- CaBaB₄C₄ (#125): r²SCAN conventional cell volume (20 atoms) 238.0 Å³, volume per atom 11.90 Å³
- GaCdSbS (#160): PBEsol unit cell volume (hexagonal axes) 320.1 Å³, number of formula units Z 3